Simulation summary

Formula & Space group & Theory & Result \\
\hline
C3H5NO & P21/c & r²SCAN+rVV10 & volume of the conventional unit cell 371.2 Å³; number of atoms in the cell 40; volume per atom 9.280 Å³ \\
Sn2Rh2YMg & C2/m & PET-OMat-S (machine-learned potential) & volume of the conventional unit cell (12 atoms) 244.3 Å³ \\
Ru2VGa & Fm-3m & r²SCAN & volume of the conventional unit cell (16 atoms) 213.1 Å³ \\
Co3Fe & C2/c & MEAM (force field) & volume of the conventional unit cell (16 atoms) 180.8 Å³ \\
BiSbSTe2 & R3m & r²SCAN+rVV10 & volume of the conventional unit cell (hexagonal axes, 15 atoms) 460.8 Å³ \\
HfY2K3S6 & C2/m & r²SCAN & volume of the conventional unit cell (Z = 2) 587.3 Å³; volume per atom 24.47 Å³ \\
VFe3 & Pm-3m & CHGNet 0.3.0 (machine-learned potential) & volume of the conventional unit cell (Z = 1) 44.53 Å³ \\
Mn2Fr3O8 & R-3m & r²SCAN+U & volume of the conventional unit cell (hexagonal axes, 39 atoms) 812.8 Å³; volume per atom 20.84 Å³ \\
TaRuCu2 & I4/mmm & r²SCAN & volume of the conventional unit cell (Z = 2) 108.2 Å³ \\
ordered Hf0.25Zr0.25Ti0.5O2 & Pm & LDA+U & volume of the conventional unit cell 220.6 Å³; number of atoms in the cell 12 \\
PbGe3 & I-42d & LDA & volume of the conventional unit cell 404.3 Å³; number of atoms in the cell 16 \\
InAl3O6 & Cm & PBE & volume of the conventional unit cell 217.7 Å³; number of formula units Z 2 \\
TlNi3ScHf3Te8 & P3m1 & r²SCAN & volume of the conventional unit cell 502.2 Å³; number of formula units Z 1 \\
ZnTlCl4 & P-3 & rev-vdW-DF2 & volume of the conventional unit cell 313.0 Å³; number of formula units Z 2 \\
Ca5BaO6 & C2/m & HSE06 & volume of the conventional unit cell (24 atoms) 362.6 Å³ \\
SnZnAsSb & I212121 & SevenNet-0 (machine-learned potential) & volume of the conventional unit cell 467.0 Å³; number of atoms in the cell 16 \\